We ran optB86b-vdW on monoclinic yttrium monocarbide in C2/m, No. 12 and found that its cell volume (Z = 8) is 284.5 Å³.
We ran PET-OMat-S (machine-learned potential) on HgCdSe2 in P3m1 and found that its cell volume is 121.5 Å³, its number of formula units Z is 1 and its volume per atom is 30.38 Å³.
We ran SevenNet-l3i5 (machine-learned potential) on monoclinic CuNiPd2Sn4 in C2/m, No. 12 and found that its cell volume is 310.9 Å³, its number of formula units Z is 2 and its volume per atom is 19.43 Å³.
We ran r2SCAN on monoclinic CrN6Na3Np2 in C2/m, No. 12 and found that its cell volume (Z = 2) is 314.2 Å³ and its volume per atom is 13.09 Å³.
When zinc-blende cuprous chloride in F-43m, No. 216 is calculated with PBE+U, the cell volume (Z = 4) is 162.4 Å³.
We ran r2SCAN+rVV10 on PbTa2O6 in P-31m and found that its cell volume (Z = 1) is 128.8 Å³ and its volume per atom is 14.31 Å³.
When MgBeZn4S6 in P3m1 is calculated with PBEsol, the cell volume is 226.7 Å³ and the number of atoms in the cell is 12.
When Mg2Ta2O7 in C2/m is calculated with PET-MAD-S 1.6 (machine-learned potential), the cell volume (22 atoms) is 298.5 Å³ and the volume per atom is 13.57 Å³.
We ran revPBE on B3 beryllium sulphide and found that its cell volume (Z = 4) is 118.4 Å³.
When cubic AgInPdZn in F-43m, No. 216 is calculated with r2SCAN, the cell volume is 265.5 Å³ and the number of atoms in the cell is 16.
We ran r2SCAN on Co3SnGe2 in P6/mmm and found that its cell volume is 85.80 Å³ and its number of atoms in the cell is 6.
We ran HSE06 on Sr2SmAlO5 in Fmmm and found that its cell volume (72 atoms) is 987.1 Å³.